First-principles data

TaTiO₄ [P2₁/c, No. 14] / r2SCAN+rVV10 (remark: other calculations of this phase find no net moment) / net magnetic moment: 0.99 μB per formula unit
Li4Sn [Fm-3m] / DFT (r2SCAN) / net magnetic moment: 0.00 μB per formula unit
half-Heusler SnPdZr / DFT (r2SCAN) / net magnetic moment: 0.00 μB per formula unit
AuK₂PSe₄ [P2₁/m, No. 11] / r2SCAN+rVV10 / net magnetic moment: 0.00 μB per formula unit